We ran r2SCAN+rVV10 on Ta3NbMoS10 (R3m) and found that its magnetic moment is 0.00 Bohr magnetons per atom.
We ran HSE03 on a neutral Ag-on-Au antisite (site 2 of 3) in Ba2Au4AgSi3 (P-4m2) (30-atom host supercell) and found that its density of states within about 0.4 eV of the Fermi energy is 0.354 states/eV per atom.
When In2GeS (I-42d) (for T = 300 K) is calculated with r2SCAN+rVV10, the a-axis lattice thermal conductivity of a single 100 nm grain is 4.2 W m⁻¹ K⁻¹, the intragrain lattice thermal conductivity along b for a grain size of 100 nm is 4.2 W m⁻¹ K⁻¹ and the c-axis lattice thermal conductivity of a single 100 nm grain is 3.8 W m⁻¹ K⁻¹.
When a (110)-oriented surface of Ti8GaC4 (I4/m) (terminated by Ga over Ti and, on the other side, terminated by Ti over C, Ti and Ti) is calculated with r2SCAN, the average surface energy is 2.29 J/m^2 and the directionally averaged mean tensile surface stress f is 0.9 N/m.
When orthorhombic Ba2ZnSb2(010) on a rhombohedral Sb2Te2Se(0001) substrate is calculated with r2SCAN+rVV10 with HSE06 band edges, the valence band offset of Ba2ZnSb2 with respect to Sb2Te2Se is 0.553 eV and the conduction band offset of Ba2ZnSb2 with respect to Sb2Te2Se is 0.962 eV.
When an Ag dopant on a Fe site in FeCo8Ni (Pm) (1 in every 4 substituted) is calculated with PBEsol, the ΔE_sub is 1.34 eV.
When BiCu2O2(PO4) (Pnma) is calculated with r2SCAN, the Cu-projected spin moment magnitude from a calculation with spin-orbit coupling is 0.65 μB.
When hexagonal CdSe(0001)A on a rhombohedral KErTe2(0001) substrate is calculated with r2SCAN+rVV10 with HSE06 band edges (remark: 4f levels left out), the valence band offset of CdSe with respect to KErTe2 is -0.863 eV and the conduction band offset of CdSe with respect to KErTe2 is -1.05 eV.
When Sc2Mn3Co (C2/m) is calculated with r2SCAN, the net magnetization is 0.30 T and the DOS spin polarization at EF is -4 %.
We ran HSE06 with r2SCAN's spin-orbit shift on a WSi2N4/PtSeTe van der Waals heterostructure and found that its calculated band gap of PtSeTe is 1.13 eV and its calculated band gap of WSi2N4 is 2.73 eV.
We ran r2SCAN + spin-orbit coupling on electrons as charge carriers in HgCd2S3 (Cmc2_1) and found that its maximum power factor per unit relaxation time (PF/τ) at room temperature is 1.4 ×10¹⁰ W/(m K² s), its maximum power factor per unit relaxation time (PF/τ) at 600 K is 3.7 ×10¹⁰ W/(m K² s) and its maximum power factor per unit relaxation time (PF/τ) at 900 K is 6.7 ×10¹⁰ W/(m K² s).
We ran LDA on Pb3Au2Hg2Sb4 (P-3m1) (lattice parameters set to Ca3Au2Hg2Sb4 values) and found that its calculated band gap is 0.00 eV.